Calculated properties

Eu(SeO3)Cl [Pnma, orthorhombic]
functional: r²SCAN
single-crystal elastic constant C11: 34.6 GPa
single-crystal elastic constant C12: 11.5 GPa
single-crystal elastic constant C13: 34.6 GPa
single-crystal elastic constant C22: 142 GPa
single-crystal elastic constant C23: 23.2 GPa
single-crystal elastic constant C33: 99.5 GPa

GdBi2O4Cl [P4/mmm, tetragonal], at 600 K
functional: r²SCAN
median speed of heat-carrying phonons along the lowest-κ direction: 0.91 km s⁻¹
median heat-carrier lifetime in the least thermally conductive direction: 11 ps

TeO2 [Pmc21, orthorhombic], electrons in the conduction band
functional: r²SCAN + SOC
Seebeck coefficient S at T = 900 K and doping concentration 1e+18 cm⁻³: -760 μV/K
Seebeck coefficient S at T = 900 K and doping concentration 1e+19 cm⁻³: -562 μV/K
Seebeck coefficient S at T = 900 K and doping concentration 1e+20 cm⁻³: -364 μV/K
Seebeck coefficient S at T = 900 K and doping concentration 1e+21 cm⁻³: -176 μV/K

Fe5RhCu2 [I4/mmm, tetragonal]
functional: MACE-MPA-0 (machine-learned potential)
softest optical mode frequency at q = 0 (negative if unstable): 92.14 1/cm

CoNiBe2 [P4/mmm], (211) surface, no spin
functional: r²SCAN
WF: 4.81 eV

mullite-type Bi2Al4O9, bismuth vacancy (V_Bi), in the growth that favours it most
functional: r²SCAN with HSE06 band edges
formation energy E_f of the defect with charge +3 for a Fermi level at the top of the valence band: 4.63 eV
formation energy E_f of the defect with charge +1 for a Fermi level at the top of the valence band: 4.33 eV
formation energy E_f of the defect with charge 0 for a Fermi level at the top of the valence band: 5.63 eV
formation energy E_f of the defect with charge -1 for a Fermi level at the top of the valence band: 6.87 eV
formation energy E_f of the defect with charge -2 for a Fermi level at the top of the valence band: 7.36 eV
formation energy E_f of the defect with charge -3 for a Fermi level at the top of the valence band: 9.51 eV

Cs2CuAuCl6 [I4/mmm]
functional: r²SCAN+rVV10
volume per atom: 27.0 A^3/atom

CaLuGaO4 [Pnma, orthorhombic]
functional: r²SCAN shifted to the HSE06 gap
refractive index at 589 nm for light polarized along a: 1.83
refractive index at 589 nm for light polarized along b: 1.84
RI at 589 nm (along c): 1.84

columbite CoNb2O6
functional: r²SCAN+U
modulus of rigidity: 70.6 GPa
elastic modulus: 185 GPa
lateral contraction ratio ν: 0.31
volumetric mass density: 5.52 g/cc
hydrostatic bulk modulus: 161 GPa
universal anisotropy index A^U: 0.17
observed: density 5.56 g/cm³

RbLi2(IO3)3 [P21/c, monoclinic]
functional: r²SCAN
calculated min. direct gap (incl. SOC): 4.32 eV

LaHfNi2Si2 [P-3m1]
functional: r²SCAN
modulus of rigidity: 70.5 GPa
elastic modulus: 178 GPa
lateral contraction ratio ν: 0.26
volumetric mass density: 7.73 g/cc
hydrostatic bulk modulus: 123 GPa
universal anisotropy index A^U: 0.34

Ta3Ga [Cmcm, orthorhombic]
functional: r²SCAN
electric field gradient V_zz at Ga: -1.77 ×10²¹ V/m²
gallium electric field gradient (EFG) asymmetry parameter: 0.38
magnitude of e²qQ/h at the Ga site: 7.31 MHz
Ga NQR frequency ν_NQR (highest line): 3.75 MHz

Cu3VO3Te [R3m, rhombohedral]
functional: GGA-PBEsol
volume per atom: 16.3 A^3/atom

Ta3Au [Cmmm, orthorhombic], at 8 GPa
functional: GGA-PBEsol
transverse wave speed c_T in a polycrystalline solid: 1.973 km s⁻¹
elastic Debye temperature θ_D: 258.7 K

Cr4SnSe8 [R-3m, rhombohedral]
functional: r²SCAN
single-crystal elastic constant C11: 96.1 GPa
single-crystal elastic constant C12: 35.0 GPa
single-crystal elastic constant C13: 24.3 GPa
single-crystal elastic constant C33: 47.7 GPa
single-crystal elastic constant C44: 25.4 GPa
single-crystal elastic constant C14: -6.8 GPa

Ca3Co2O7 [Cmc21]
functional: r²SCAN
largest atom-resolved magnetic moment: 0.87 Bohr magnetons
saturation magnetization: 0.00 T
ferromagnetic stabilization energy relative to the lowest competing magnetic order: -6 meV per magnetic atom